Computed values

[r2SCAN] nickel palladium antimonide NiPdSb (P4/nmm, no. 129): unit cell volume (6 atoms) = 97.74 Å³, volume per atom = 16.29 Å³
[HSE06] Ga4AsSb3 (I-42m): unit cell volume = 435.8 Å³, number of formula units Z = 2, volume per atom = 27.24 Å³
[optB88-vdW] Fe-Co-Pt compound Fe2CoPt (P-6m2, no. 187): unit cell volume = 51.43 Å³, number of atoms in the cell = 4
[PET-OMat-S (machine-learned potential)] wurtzite BeS (P63mc): unit cell volume (Z = 2) = 58.13 Å³
[r2SCAN+U] radium titanium niobium oxide Ra3TiNb2O9 (C2/m, no. 12): unit cell volume = 424.2 Å³, number of formula units Z = 2
[MACE-MPA-0 (machine-learned potential)] EuP2O4I (P4/mmm, no. 123): unit cell volume = 123.9 Å³, number of atoms in the cell = 8
[PBE] Zr2HfGeO8 (P2/m, no. 10): unit cell volume = 146.7 Å³, number of formula units Z = 1, volume per atom = 12.23 Å³
[r2SCAN+rVV10] lanthanum scandium sulfide LaSc3S6 (P21/m, no. 11): unit cell volume = 419.2 Å³, number of atoms in the cell = 20
[SG4] BaHfSn2O7 (C2): unit cell volume = 346.9 Å³, number of atoms in the cell = 22
[r2SCAN] EuBe3O4 (P-62c): unit cell volume (16 atoms) = 161.4 Å³, volume per atom = 10.09 Å³
[r2SCAN] Cu2GaAlTe2Se2 (C2): unit cell volume = 392.0 Å³, number of formula units Z = 2, volume per atom = 24.50 Å³
[r2SCAN+rVV10] barium bismuth oxide Ba6Bi3O2 (I4/mmm, no. 139): unit cell volume = 799.5 Å³, number of atoms in the cell = 22
[TM] In2B2P3Sb (R3m, no. 160): unit cell volume (hexagonal axes, Z = 3) = 472.5 Å³, volume per atom = 19.69 Å³
[HSEsol] CsSrCl3 (P4/mbm): unit cell volume = 343.9 Å³, number of formula units Z = 2, volume per atom = 34.39 Å³
[PBEsol] indium gallium arsenide InGa2As3 (I-4m2, no. 119): unit cell volume = 293.6 Å³, number of formula units Z = 2
[r2SCAN+rVV10] Fe2Mn2Cd3Li5Rb7Se14 (C2, no. 5): unit cell volume (66 atoms) = 1742 Å³